Calculated properties

| Formula | Space group | Functional | Root-mean-square Fermi speed ⟨v_F²⟩^(1/2) [10⁵ m/s] |
|---|---|---|---|
| Mo2N | I41/amd | DFT-r2SCAN | 4.37 |